Computed values

| formula | space group | method | conventional cell volume (10 atoms) [Å³] | volume per atom [Å³] |
|---|---|---|---|---|
| CaRuPtSi2 | I-4m2, no. 119 | optB86b-vdW | 168.6 | 16.86 |